Simulation summary

Formula	Space group	System	Functional	Remark	Result
BaSrLa4Ca2O10	I422, #97	-	r2SCAN	-	theoretical smallest direct gap 3.486 eV
Os(0001) in contact with ZrO2(111) (baddeleyite structure)	-	-	r2SCAN+rVV10	this method failed a lab check: a work of adhesion's change between two substrates	work of separation 1.57 J/m²; work of adhesion (at most twice the metal's surface energy) 1.57 J/m²; contact angle 125 degrees
chalcopyrite lithium aluminum telluride	-	-	r2SCAN	-	density 3.98 g/cm³; energy above competing phases -57 meV/atom; cohesive energy 3.28 eV/atom
SrMg2Pt	Cmcm	-	PET-OMat-S (machine-learned potential)	-	volume 25.2 Å³/atom
SrNiGe3	I4mm, #107	-	r2SCAN	-	shear modulus 45.4 GPa; Young's modulus 115 GPa; Poisson ratio 0.27; density 6.37 g/cm³; hydrostatic bulk modulus 83.4 GPa; universal anisotropy index 0.07
Ca2PtPd3Al4	P-4m2, #115	neutral V_Pt, 40-atom cell	PBEsol	-	density of states within about 0.4 eV of the Fermi level 0.456 states/eV per atom
Sr3Au	P4/mmm, #123	-	r2SCAN	-	mean Bader basin volume (Sr) 38.6 Å³; mean Bader basin volume (Au) 45.7 Å³
trirutile-type nickel tantalate	-	-	derived from displacements and Berry phases for the dielectric response (r2SCAN+U)	-	lowest polar vibration 195 cm⁻¹
MgMnPt4Ga2	C2/m, #12	-	r2SCAN	-	site moments (Mn) 4.01 μB
calcium tungstate (CaWO4)	P2/c, #13	(010) surface plane, top layer 2 O, then Ca, from the bulk band edges	r2SCAN	-	surface electron affinity 3.63 eV
LaPtZn2	R3m	-	r2SCAN	-	density of states within about 0.2 eV of the Fermi level 0.595 states/eV per atom; mean Fermi velocity 4.540 10⁵ m/s; Drude plasma energy (mean over directions) 4.533 eV; Drude plasma energy (in the basal plane) 5.150 eV; Drude plasma energy (along c) 2.934 eV; resistivity times mean free path, ρλ (mean over directions) 13.51 10⁻¹⁶ Ω m²
wurtzite indium phosphide	P6_3mc, #186	Mg_In, in the growth that favours it most	r2SCAN+rVV10 with HSE06 band edges	-	formation energy with Fermi level at valence band top (charge 0) 1.11 eV; formation energy with Fermi level at valence band top (charge -1) 1.17 eV
Tl4ZrS4	P-1, #2	-	r2SCAN+rVV10 shifted to the HSE06 gap	-	refractive index at 589 nm (at 5° from c) 3.52; refractive index at 589 nm (at 31° from a) 3.62; refractive index at 589 nm (at 26° from b) 3.63
Au2CuAl	Cm, #8	-	r2SCAN	-	colour CIELAB (L*) 84; colour CIELAB (a*) 1; colour CIELAB (b*) 9; colour CIELAB (C*) 10
Ca3Co4Ge4	I-43m	-	r2SCAN	-	net moment 0.00 μB/atom
Au3O4	P21/c	(001) surface, 8.1 Å film	LDA	-	work function 7.04 eV
InGeTe3	P-31m, #162	Sb_Te, in the growth that favours it most	r2SCAN+rVV10 with HSE06 band edges	further charges may be stable	formation energy with Fermi level at valence band top (charge +3) 0.24 eV; formation energy with Fermi level at valence band top (charge +2) 0.52 eV; formation energy with Fermi level at valence band top (charge +1) 0.59 eV; formation energy with Fermi level at valence band top (charge 0) 1.11 eV; formation energy with Fermi level at valence band top (charge -1) 1.50 eV
Dy3Ag4Sn4	Immm	-	r2SCAN	-	states at Fermi level with spin-orbit coupling 0.21 per eV per atom
YAgAu4	F-43m	-	r2SCAN	-	mean Bader basin volume (Y) 15.5 Å³; mean Bader basin volume (Ag) 20.3 Å³; mean Bader basin volume (Au) 20.3 Å³
antifluorite lithium oxide	-	at 600 K	r2SCAN	-	frequency below which heat is carried (50%) 248 cm-1; frequency below which heat is carried (90%) 475 cm-1
Ca4Ti4O11	P1, #1	double counting: fixed, bands: pbesol, kelvin: 600	PBEsol+DMFT at 600 K with a fixed double counting	-	magnetic ions' share of the states at the poorer edge of the gap by DMFT, taken as 0 if there is no gap or a wide band sets it 0.00 %
ordered CdTe0.25Se0.75	Pmm2, #25	-	PBEsol, with HSE06's band energies	-	acoustic phonons' share of the electrons' resistance, to the nearest 5% 0.00 %; momentum relaxation time of electrons 74 fs; electron mobility from full matrix elements, along the best axis 1200 cm²/(V s); size of the Seebeck coefficient with 10¹⁸ electrons per cm³, by that model 200 μV/K; electrons' density-of-states mass on HSE06's bands 0.11 mₑ; weighted electron mobility, the mobility times the density-of-states mass to the power 3/2 40 cm²/(V s)
Na2AgF4	P2_1/c, #14	at 300 K	r2SCAN	-	median free path (heat carriers) 11 nm; median speed (heat carriers) 2.0 km/s; median lifetime (heat carriers) 5.0 ps
LiTaWO6	P-421m	-	r2SCAN	-	density 7.65 g/cm³; energy above competing phases -6 meV/atom; cohesive energy 6.51 eV/atom
Cs2Li2NpTe4	C2/m, #12	-	r2SCAN+rVV10	-	mean electron mass 5.70 m_e
ScIn(AsO4)2 (100) surface	I-4m2, #119	top layer 2 O, then ScInAs2O4	r2SCAN	-	surface energy 0.64 J/m2
TaNb2Mo3 (010) surface	Cmm2, #35	11.4 Å film	r2SCAN	-	mean distance to the nearest neighbour 2.727 Å; distance between the film's outermost nuclei 9.270 Å; shortest distance between two atoms 2.687 Å
quadruple perovskite DyCu3Mn4O12	-	-	r2SCAN+U	-	site moments without 4f moments (Cu) -0.67 μB; site moments without 4f moments (Mn) 2.87 μB; site moments without 4f moments (O) -0.09 μB
Ba3MgGa4	Pmmn, #59	-	r2SCAN	-	mean Bader charge (Ba) 1.11 e; mean Bader charge (Mg) 1.20 e; mean Bader charge (Ga) -1.14 e
CaLaMg	I4mm, #107	-	r2SCAN	-	density of states within about 0.2 eV of the Fermi level 1.099 states/eV per atom; mean Fermi velocity 2.556 10⁵ m/s
CaCuPtO4	C2/c, #15	-	r2SCAN	-	bulk modulus 126 GPa
dititanium carbide (Ti2C)	Fd-3m, #227	-	r2SCAN	-	states at the Fermi level per eV per atom of its element (Ti 3d) 0.48; states at the Fermi level per eV per atom of its element (C 2p) 0.071